Computed values

CoFe7B4 (Amm2), pressurized to 6 GPa
functional: PBEsol+DMFT
electronic heat capacity coefficient γ: 131.0 mJ/(mol K²)